formula; symmetry; method; result
3R-MoSeS; R3m; HSE06; "electronic permittivity 12.2; refractive index 3.49; birefringence 1.426; reflectance below the gap 0.308; electronic polarisability 10.8 Å³ per formula unit"
Sr2FeAl3O8; P2_1; r²SCAN+U and HSE06; "largest shear thickness coupling k2 4.7 %; largest clamped film e31f 0.46 C/m²; largest harvesting figure 2.4 GPa"